Simulation summary

Compound & Space group & Theory & Width of the hyperbolic energy window [eV] & C* (CIE L*C*h) & Lightness index L* & CIELAB a* & b* & Lowest principal plasma energy [eV] \\
\hline
Ta2AlC MAX phase & P63/mmc & DFT-r2SCAN & 0.00 & 5 & 72.5 & 3 & 4 & 2.47 \\
cubic CaPtSi & P2_13, cubic & DFT-r2SCAN & 0.00 & 4 & 78 & 3 & 2 & 2.86 \\